Simulation summary

Task: estimate the r²SCAN+U result for Mn2ZrSnO6 in #146.
Answer: magnetic ordering (Curie) temperature 42 K, mean-field estimate of the ordering temperature 63 K, asymptotic Curie temperature -93 K and magnon bandwidth 7.4 meV

Q: What does DFT (r2SCAN) give for BaNi2Cu in #160?
A: The magnetic ordering (Curie) temperature is 84 K.